[Boltzmann equation in PET-MAD, on a structure that the potential relaxed and DFT didn't, with Tl's mass set to 114.8] Cu1 Te2 Tl1 [P-4m2, no. 115], temperature: 300, mass of: Tl, mass: 114.8: MLIP-BTE ⟨κl⟩ at 300 K with one element assigned a different mass = 6.95 W m⁻¹ K⁻¹, lattice thermal conductivity along the most conductive direction at 300 K from the Boltzmann transport equation (machine-learned potential, atomic mass of one element changed) = 7.57 W m⁻¹ K⁻¹, lattice thermal conductivity along the least conductive direction at 300 K (BTE, machine-learned potential, atomic mass of one element changed) = 5.69 W m⁻¹ K⁻¹, κ_lat anisotropy (max/min) at 300 K from the phonon BTE using an ML potential, with mass substitution on one element = 1.33, average isotopically pure lattice thermal conductivity at 300 K (BTE, machine-learning potential, atomic mass of one element changed) = 7.04 W m⁻¹ K⁻¹, average fractional linewidth Γ/ω at T = 300 K from the ML-potential phonon BTE with a fictitious mass for one atomic species = 1.45 %